DFT results

Q: What does r²SCAN+rVV10 shifted to the HSE06 gap give for RbGaHfBr6 [P-31c]?
A: The photon energy at which the direct absorption coefficient reaches 1 μm⁻¹ is 3.56 eV, the theoretical blueshift of the absorption onset from the bandgap is 0.01 eV, the photon energy at which the direct absorption coefficient reaches 10 μm⁻¹ is 3.56 eV, the linear absorption coefficient (direct transitions, 589 nm) is 0.00 per μm and the photovoltaic efficiency limit of a 0.5 μm film from direct optical transitions is 1.0 %.

Task: estimate the r²SCAN result for orthorhombic CaSbO(AsO4) [P2_12_12_1].
Answer: magnitude of the Sb quadrupole coupling constant 714 MHz, Sb NQR frequency ν_NQR (highest line) 212 MHz, As-site Vzz -6.57 ×10²¹ V/m², asymmetry parameter of the electric field gradient at As 0.83, magnitude of the As quadrupole coupling constant 49.4 MHz and As NQR frequency ν_NQR (highest line) 27.4 MHz

Q: What does r²SCAN give for tetragonal CaScRh intermetallic [P4/nmm]?
A: The color coordinate L* is 69, the CIELAB a* is 8, the CIELAB b* (+ yellow, − blue) is -6 and the chroma C* is 10.

Q: What does r²SCAN+rVV10 give for a randomly substituted solid solution of Hf0.9Ti0.1S3 [P2_1/m]?
A: The alloy mixing energy E_mix is 2.2 meV per atom, the regular-solution coefficient of the mixing energy is 0.097 eV per shared site, the mass density is 5.36 g/cm3 and the excess volume over the linear Vegard interpolation between end members is 0.1 %.